Computed values

When Cu₁₂VAs₃S₁₆ (R3c) is calculated with r²SCAN, the first-neighbor distance r(As–S) is 2.19 angstrom, the first-neighbor distance r(V–S) is 2.19 angstrom and the first-neighbor distance r(Cu–S) is 2.26 angstrom.

We ran HSE on InGa4N2As3 (R3m) and found that its calculated VBM–CBM gap is 0.00 eV.